Computed values

DFT-HSE06 predicts that LiTlHfF6 (No. 163) has a calculated band gap of 6.72 eV.

HSE06+SOC gives p-type transport in Cu2CdGeTe3S (No. 8) a maximum power factor divided by relaxation time at 300 K of 6.5 ×10¹⁰ W/(m K² s), a maximum power factor divided by relaxation time at 600 K of 24 ×10¹⁰ W/(m K² s) and a maximum power factor divided by relaxation time at 900 K of 45 ×10¹⁰ W/(m K² s).